Calculated properties

1. ScMoB3 (Cmcm): DFT-r2SCAN PDOS(EF) of scandium 3d orbitals per eV per atom of Sc 0.21, PDOS(EF) of molybdenum 4d orbitals per eV per atom of Mo 0.44, PDOS(EF) of boron 2p orbitals per eV per atom of B 0.070
2. Ti2Rh2Sn (P4/mbm): DFT-r2SCAN PDOS(EF) of titanium 3d orbitals per eV per atom of Ti 0.33, PDOS(EF) of rhodium 4d orbitals per eV per atom of Rh 0.12, PDOS(EF) of tin 5s orbitals per eV per atom of Sn 0.031, PDOS(EF) of tin 5p orbitals per eV per atom of Sn 0.097
3. CoNiPd3 (P21/m): DFT-r2SCAN PDOS(EF) of cobalt 3d orbitals per eV per atom of Co 1.27, PDOS(EF) of nickel 3d orbitals per eV per atom of Ni 1.21, PDOS(EF) of palladium 4d orbitals per eV per atom of Pd 0.52
4. FeCo (P-3m1): DFT-r2SCAN PDOS(EF) of iron 3d orbitals per eV per atom of Fe 0.31, PDOS(EF) of cobalt 3d orbitals per eV per atom of Co 0.35
5. MgPd6Te2 (P-62m): DFT-r2SCAN PDOS(EF) of palladium 4d orbitals per eV per atom of Pd 0.30, PDOS(EF) of tellurium 5s orbitals per eV per atom of Te 0.097, PDOS(EF) of tellurium 5p orbitals per eV per atom of Te 0.53
6. Y2Pd3GaGe4 (P-4m2): DFT-r2SCAN PDOS(EF) of yttrium 4d orbitals per eV per atom of Y 0.32, PDOS(EF) of palladium 4d orbitals per eV per atom of Pd 0.15, PDOS(EF) of gallium 4s orbitals per eV per atom of Ga 0.009, PDOS(EF) of gallium 4p orbitals per eV per atom of Ga 0.099, PDOS(EF) of germanium 4s orbitals per eV per atom of Ge 0.034, PDOS(EF) of germanium 4p orbitals per eV per atom of Ge 0.21
7. CrCo5 (Amm2): DFT-r2SCAN PDOS(EF) of chromium 3d orbitals per eV per atom of Cr 1.05, PDOS(EF) of cobalt 3d orbitals per eV per atom of Co 0.72
8. V6CrMn2 (C2/m): DFT-r2SCAN PDOS(EF) of vanadium 3d orbitals per eV per atom of V 0.99, PDOS(EF) of chromium 3d orbitals per eV per atom of Cr 0.43, PDOS(EF) of manganese 3d orbitals per eV per atom of Mn 0.39
9. Y5SnTe4 (I4/m): r²SCAN+rVV10 PDOS(EF) of yttrium 4d orbitals per eV per atom of Y 0.73, PDOS(EF) of tin 5s orbitals per eV per atom of Sn 0.006, PDOS(EF) of tin 5p orbitals per eV per atom of Sn 0.14, PDOS(EF) of tellurium 5s orbitals per eV per atom of Te 0.006, PDOS(EF) of tellurium 5p orbitals per eV per atom of Te 0.073
10. W2Ni5Pt5 (C2/m): DFT-r2SCAN PDOS(EF) of tungsten 5d orbitals per eV per atom of W 0.87, PDOS(EF) of nickel 3d orbitals per eV per atom of Ni 0.84, PDOS(EF) of platinum 5d orbitals per eV per atom of Pt 0.42
11. ScRhIn (P-62m): DFT-r2SCAN PDOS(EF) of scandium 3d orbitals per eV per atom of Sc 0.70, PDOS(EF) of rhodium 4d orbitals per eV per atom of Rh 0.44, PDOS(EF) of indium 5s orbitals per eV per atom of In 0.029, PDOS(EF) of indium 5p orbitals per eV per atom of In 0.57
12. La3Mn2C6 (P63/m): DFT-r2SCAN PDOS(EF) of lanthanum 5d orbitals per eV per atom of La 0.039, PDOS(EF) of lanthanum 4f orbitals per eV per atom of La 0.010, PDOS(EF) of manganese 3d orbitals per eV per atom of Mn 0.053, PDOS(EF) of carbon 2p orbitals per eV per atom of C 0.021
13. Ca2Pt6AsP (Pmmn): DFT-r2SCAN PDOS(EF) of calcium 3d orbitals per eV per atom of Ca 0.13, PDOS(EF) of platinum 5d orbitals per eV per atom of Pt 0.28, PDOS(EF) of arsenic 4s orbitals per eV per atom of As 0.033, PDOS(EF) of arsenic 4p orbitals per eV per atom of As 0.35, PDOS(EF) of phosphorus 3p orbitals per eV per atom of P 0.26
14. Mn5Rh6Ge (Immm): DFT-r2SCAN PDOS(EF) of manganese 3d orbitals per eV per atom of Mn 0.26, PDOS(EF) of rhodium 4d orbitals per eV per atom of Rh 0.51, PDOS(EF) of germanium 4s orbitals per eV per atom of Ge 0.034, PDOS(EF) of germanium 4p orbitals per eV per atom of Ge 0.17
15. Mg4AuGa3 (P4/mmm): DFT-r2SCAN PDOS(EF) of gold 5d orbitals per eV per atom of Au 0.062, PDOS(EF) of gallium 4s orbitals per eV per atom of Ga 0.095, PDOS(EF) of gallium 4p orbitals per eV per atom of Ga 0.44
16. YSc2MgPt4 (R-3m): DFT-r2SCAN PDOS(EF) of yttrium 4d orbitals per eV per atom of Y 0.68, PDOS(EF) of scandium 3d orbitals per eV per atom of Sc 0.74, PDOS(EF) of platinum 5d orbitals per eV per atom of Pt 0.20
17. ScRu2IrC (P4/mmm): DFT-r2SCAN PDOS(EF) of scandium 3d orbitals per eV per atom of Sc 0.030, PDOS(EF) of ruthenium 4d orbitals per eV per atom of Ru 0.51, PDOS(EF) of iridium 5d orbitals per eV per atom of Ir 0.28, PDOS(EF) of carbon 2p orbitals per eV per atom of C 0.016
18. EuRu(PO4)2 (C2/m): DFT-r2SCAN PDOS(EF) of europium 5d orbitals per eV per atom of Eu 0.016, PDOS(EF) of europium 4f orbitals per eV per atom of Eu 4.86, PDOS(EF) of ruthenium 4d orbitals per eV per atom of Ru 2.16, PDOS(EF) of phosphorus 3p orbitals per eV per atom of P 0.015, PDOS(EF) of oxygen 2p orbitals per eV per atom of O 0.10
19. Zr6AuGa (Pm-3): DFT-r2SCAN PDOS(EF) of zirconium 4d orbitals per eV per atom of Zr 1.07, PDOS(EF) of gold 5d orbitals per eV per atom of Au 0.084, PDOS(EF) of gallium 4s orbitals per eV per atom of Ga 0.032, PDOS(EF) of gallium 4p orbitals per eV per atom of Ga 0.14
20. Ca2Cu3In5 (Cmc21): DFT-r2SCAN PDOS(EF) of calcium 3d orbitals per eV per atom of Ca 0.38, PDOS(EF) of copper 3d orbitals per eV per atom of Cu 0.078, PDOS(EF) of indium 5s orbitals per eV per atom of In 0.066, PDOS(EF) of indium 5p orbitals per eV per atom of In 0.41
21. ScMg2Pt3 (P4/mmm): DFT-r2SCAN PDOS(EF) of scandium 3d orbitals per eV per atom of Sc 0.37, PDOS(EF) of platinum 5d orbitals per eV per atom of Pt 0.13
22. NiRuCuGe (F-43m): DFT-r2SCAN PDOS(EF) of nickel 3d orbitals per eV per atom of Ni 0.55, PDOS(EF) of ruthenium 4d orbitals per eV per atom of Ru 0.91, PDOS(EF) of copper 3d orbitals per eV per atom of Cu 0.17, PDOS(EF) of germanium 4s orbitals per eV per atom of Ge 0.014, PDOS(EF) of germanium 4p orbitals per eV per atom of Ge 0.10
23. CaLa2N2 (Immm): DFT-r2SCAN PDOS(EF) of calcium 3d orbitals per eV per atom of Ca 0.26, PDOS(EF) of lanthanum 5d orbitals per eV per atom of La 0.49, PDOS(EF) of lanthanum 4f orbitals per eV per atom of La 0.054, PDOS(EF) of nitrogen 2p orbitals per eV per atom of N 0.061
24. Ba2AcPaN4 (P2/m): DFT-r2SCAN PDOS(EF) of barium 5d orbitals per eV per atom of Ba 0.041, PDOS(EF) of actinium 6d orbitals per eV per atom of Ac 0.024, PDOS(EF) of actinium 5f orbitals per eV per atom of Ac 0.006, PDOS(EF) of protactinium 6d orbitals per eV per atom of Pa 0.008, PDOS(EF) of protactinium 5f orbitals per eV per atom of Pa 0.011, PDOS(EF) of nitrogen 2p orbitals per eV per atom of N 0.068
25. La2MgPt4Sn3 (P-4m2): DFT-r2SCAN PDOS(EF) of lanthanum 5d orbitals per eV per atom of La 0.76, PDOS(EF) of lanthanum 4f orbitals per eV per atom of La 0.082, PDOS(EF) of platinum 5d orbitals per eV per atom of Pt 0.26, PDOS(EF) of tin 5s orbitals per eV per atom of Sn 0.030, PDOS(EF) of tin 5p orbitals per eV per atom of Sn 0.41
26. NbPdAu2 (P4/mmm): DFT-r2SCAN PDOS(EF) of niobium 4d orbitals per eV per atom of Nb 0.98, PDOS(EF) of palladium 4d orbitals per eV per atom of Pd 0.33, PDOS(EF) of gold 5d orbitals per eV per atom of Au 0.11
27. LuAl (Pbcm): DFT-r2SCAN PDOS(EF) of lutetium 5d orbitals per eV per atom of Lu 1.00, PDOS(EF) of lutetium 4f orbitals per eV per atom of Lu 0.003, PDOS(EF) of aluminum 3p orbitals per eV per atom of Al 0.28
28. Cr3Ru (P4/mmm): DFT-r2SCAN PDOS(EF) of chromium 3d orbitals per eV per atom of Cr 0.69, PDOS(EF) of ruthenium 4d orbitals per eV per atom of Ru 1.27
29. Ti3CoN (Cmcm): DFT-r2SCAN PDOS(EF) of titanium 3d orbitals per eV per atom of Ti 0.49, PDOS(EF) of cobalt 3d orbitals per eV per atom of Co 0.44, PDOS(EF) of nitrogen 2p orbitals per eV per atom of N 0.027
30. Sr2Rh4BiSb3 (P-4m2): DFT-r2SCAN PDOS(EF) of strontium 4d orbitals per eV per atom of Sr 0.38, PDOS(EF) of rhodium 4d orbitals per eV per atom of Rh 0.71, PDOS(EF) of bismuth 6s orbitals per eV per atom of Bi 0.088, PDOS(EF) of bismuth 6p orbitals per eV per atom of Bi 0.33, PDOS(EF) of antimony 5s orbitals per eV per atom of Sb 0.045, PDOS(EF) of antimony 5p orbitals per eV per atom of Sb 0.43
31. Ca2Au9Zn3 (C222): DFT-r2SCAN PDOS(EF) of calcium 3d orbitals per eV per atom of Ca 0.33, PDOS(EF) of gold 5d orbitals per eV per atom of Au 0.054, PDOS(EF) of zinc 3d orbitals per eV per atom of Zn 0.006
32. Rh6ZnGa5 (Cmmm): DFT-r2SCAN PDOS(EF) of rhodium 4d orbitals per eV per atom of Rh 0.21, PDOS(EF) of zinc 3d orbitals per eV per atom of Zn 0.006, PDOS(EF) of gallium 4s orbitals per eV per atom of Ga 0.013, PDOS(EF) of gallium 4p orbitals per eV per atom of Ga 0.090